First-principles data

r2SCAN+rVV10 with HSE06 band edges predicts that substitutional Li on the Ca site (Li_Ca) in anti-Ruddlesden-Popper Ca₄Sb₂O in I4/mmm (4c site (0, 0.5, 0), most favorable growth conditions for this defect) has a defect formation energy with EF halfway between the VBM and CBM of 0.06 eV.
r2SCAN+U predicts that V₃MgSr₄O₁₂ in I4/mmm has an effective mass of electrons in the (001) plane of 1.8 mₑ and an electron effective mass along c of 0.77 mₑ.
r2SCAN shifted to the HSE06 gap predicts that orthorhombic yttrium pentaphosphate has a refractive index along the a axis at 589 nm of 1.61, a nb(589 nm) of 1.61 and a refractive index at 589 nm for light polarized along c of 1.63.
r2SCAN+U predicts that CrMnSb₂O₈ in Cmmm has a Mn–O nearest-neighbor distance of 1.96 Å, a Cr–O nearest-neighbor distance of 1.97 Å and a Sb–O nearest-neighbor distance of 1.97 Å.